DFT results

Within mBEEF, rhombohedral NaIr2LiO6 (R3, rhombohedral) is found to have a unit-cell volume (hexagonal axes) of 306.9 Å³ and a number of atoms in the cell of 30.

tetragonal Sc2Sr2BaO6 (I4/mmm, tetragonal) was studied in MACE-MPA-0+D3(BJ) (machine-learned potential), where its volume of the unit cell equals 349.7 Å³, its number of formula units Z equals 2 and its volume per atom equals 15.90 Å³.

Within MACE-MPA-0 (machine-learned potential), hexagonal Pb3AgLa5 (P63/mcm, hexagonal) is found to have a unit cell volume of 588.4 Å³ and a number of formula units Z of 2.

LiBeSb (P63mc) was studied in PET-MAD-S 1.6 (machine-learned potential), where its unit cell volume (6 atoms) equals 101.1 Å³ and its volume per atom equals 16.85 Å³.

triclinic CuFeC2O6 (P-1, triclinic) was studied in DFT-r2SCAN, where its volume of the conventional unit cell (Z = 1) equals 94.70 Å³.

orthorhombic Co2O3F (Cmcm, orthorhombic) was studied in r²SCAN+U, where its unit cell volume equals 438.7 Å³ and its number of formula units Z equals 8.

Within r²SCANh, YBiTe (P4/nmm) is found to have a unit cell volume (Z = 2) of 177.9 Å³.

Within r²SCAN+rVV10, trigonal NbTa3B4S2 (P3m1, trigonal) is found to have a unit-cell volume of 137.2 Å³ and a number of formula units Z of 1.

hexagonal Cu2Cd2SiGe (P-6m2, hexagonal) was studied in vdW-DF-cx, where its volume of the unit cell equals 102.5 Å³ and its number of formula units Z equals 1.

Within r²SCAN+rVV10, rhombohedral KSbP2O8 (R-3, rhombohedral) is found to have a unit cell volume (hexagonal axes, Z = 3) of 479.9 Å³ and a volume per atom of 13.33 Å³.

monoclinic PbLaSOCl (Pm, monoclinic) was studied in r²SCAN+rVV10, where its cell volume (Z = 2) equals 255.9 Å³.

Within DFT-PBE, hexagonal MoLaGe3 (P63/mmc, hexagonal) is found to have a cell volume (10 atoms) of 201.2 Å³ and a volume per atom of 20.12 Å³.

cubic Ag8SO3 (F-43m, cubic) was studied in DFT-PBEsol, where its unit cell volume (Z = 4) equals 921.8 Å³.

Within r²SCAN+rVV10, orthorhombic CuNi (Pmma, orthorhombic) is found to have a volume of the conventional unit cell (4 atoms) of 43.07 Å³.

Within DFT-r2SCAN, monoclinic Ti3CO (C2/c, monoclinic) is found to have a volume of the unit cell (Z = 8) of 466.8 Å³.

Ni2SSe (P-6m2) was studied in PET-OMat-S (machine-learned potential), where its unit cell volume equals 57.61 Å³ and its number of atoms in the cell equals 4.

trigonal NbVN (P3m1, trigonal) was studied in DFT-PBE, where its volume of the unit cell (3 atoms) equals 36.76 Å³ and its volume per atom equals 12.25 Å³.

Within r²SCAN-L, TaPd2Ni (P4/mmm) is found to have a cell volume of 58.36 Å³, a number of formula units Z of 1 and a volume per atom of 14.59 Å³.

Within DFT-r2SCAN, triclinic AuY11F36 (P1, triclinic) is found to have a unit-cell volume (48 atoms) of 559.2 Å³.

Within SevenNet-l3i5 (machine-learned potential), tetragonal AlMoCrV3 (I4/mmm, tetragonal) is found to have a volume of the conventional unit cell of 333.7 Å³ and a number of formula units Z of 4.

Within r²SCAN+rVV10, triclinic Pt3Na2Sb2O12 (P-1, triclinic) is found to have a volume of the unit cell of 469.7 Å³ and a number of formula units Z of 2.

Within HSEsol, TiNb2Sb (P42/mmc) is found to have a cell volume V of 140.1 Å³ and a number of atoms in the cell of 8.

Within EAM (force field), rhombohedral Al2CuAg (R3m, rhombohedral) is found to have a unit cell volume (hexagonal axes) of 188.0 Å³ and a number of atoms in the cell of 12.

Within DFT (LDA), tetragonal HfGeSe (P4/nmm, tetragonal) is found to have a volume of the conventional unit cell (6 atoms) of 107.0 Å³.

Within DFT-PBEsol, LaHgAsO (P4/nmm) is found to have a unit cell volume (8 atoms) of 159.7 Å³.

Within rSCAN, Ru (Fm-3m) is found to have a conventional cell volume of 54.34 Å³, a number of atoms in the cell of 4 and a volume per atom of 13.58 Å³.

Within DFT (LDA), monoclinic HfGe3S2Se6 (Pm, monoclinic) is found to have a volume of the unit cell (12 atoms) of 260.4 Å³.

Within DFT-r2SCAN, tetragonal AlSi2 (I41/amd, tetragonal) is found to have a cell volume (Z = 4) of 263.3 Å³ and a volume per atom of 21.94 Å³.

Within DFT-PBEsol, GaP is found to have a volume of the unit cell (8 atoms) of 160.6 Å³.

tetragonal FeCu2I4 (I-42m, tetragonal) was studied in r²SCAN+U, where its unit cell volume equals 450.7 Å³ and its number of atoms in the cell equals 14.

monoclinic PbSn2Te3 (C2/m, monoclinic) was studied in DFT (LDA), where its volume of the unit cell (12 atoms) equals 373.5 Å³.

orthorhombic Ti2In3Cl9 (Cmc21, orthorhombic) was studied in r²SCAN+U+rVV10, where its cell volume V (56 atoms) equals 1466 Å³.